Ba<sub>2</sub>HoRuO<sub>6</sub> (Fm-3m)
functional: DFT-r2SCAN
remark: 4f levels left out
formation energy relative to the convex hull: 0.0 meV per atom
density: 7.31 g/cm^3
total magnetization excluding 4f moments: 0.00 μB per formula unit

C7H8N2S (P21/c)
functional: r2SCAN+rVV10
formation energy relative to the convex hull: 216 meV per atom
atomization energy per atom: 4.75 eV atom⁻¹
density: 1.49 g/cm^3